When MgCu4Te2Se3 (P1) is calculated with PBEsol+DMFT, the electronic heat capacity coefficient γ is 14.22 mJ/(mol K²).

We ran r2SCAN+rVV10 on La3CSe2 (C2/c) and found that its energy above hull is 34 meV/atom, its cohesive energy is 5.89 eV/atom, its states at Fermi level is 0.34 per eV per atom, its unenhanced Sommerfeld coefficient is 4.86 mJ/(mol K²) and its density is 6.25 g/cm³.

We ran r2SCAN on Rh3PtSn4 (Pm) and found that its energy above hull is 0.0 meV/atom, its cohesive energy is 4.91 eV/atom, its states at Fermi level is 0.37 per eV per atom, its unenhanced Sommerfeld coefficient is 6.96 mJ/(mol K²), its density is 10.67 g/cm³ and its formation energy with spin-orbit coupling is -0.515 eV/atom.

We ran r2SCAN+rVV10 on amorphous indium gallium zinc oxide (Ga/(In+Ga+Zn) = 0.33, Zn/(In+Ga+Zn) = 0.27) (remark: a learned potential made the glass) and found that its vibrational entropy at 300 K is 2.62 k_B per atom and its zero-point energy is 63.0 meV/atom.

When Cs3Sb2I9 (P63/mmc) is calculated with r2SCAN+rVV10, the vibrational entropy (50 K) is 258 J/(mol K), the vibrational entropy (100 K) is 462 J/(mol K), the vibrational entropy (200 K) is 692 J/(mol K), the vibrational entropy (298 K) is 829 J/(mol K), the vibrational entropy (600 K) is 1072 J/(mol K) and the vibrational entropy (1000 K) is 1250 J/(mol K).

We ran r2SCAN on ordered CuIn0.5Al0.5Se2 (I-42m, No. 121) and found that its isochoric heat capacity (50 K) is 34.8 J/(mol K), its isochoric heat capacity (100 K) is 65.2 J/(mol K), its isochoric heat capacity (200 K) is 87.6 J/(mol K), its isochoric heat capacity (298 K) is 93.6 J/(mol K), its isochoric heat capacity (600 K) is 98.0 J/(mol K) and its isochoric heat capacity (1000 K) is 99.2 J/(mol K).

When Mo8V (I4/mmm, No. 139) is calculated with r2SCAN, the energy above hull is 5 meV/atom, the cohesive energy is 5.57 eV/atom, the states at Fermi level is 0.46 per eV per atom, the unenhanced Sommerfeld coefficient is 9.63 mJ/(mol K²) and the density is 9.82 g/cm³.

When the (110) surface of Ti3Co2 (P4/mmm) (4.2 Å film) is calculated with PBEsol+DMFT, the electronic heat capacity coefficient γ is 17.870 mJ/(mol K²).